| Formula | Space group | Theory | Volume of the unit cell (Z = 1) [Å³] |
|---|---|---|---|
| InB7P8 | P-6m2, No. 187 | GFN1-xTB (tight binding) | 276.4 |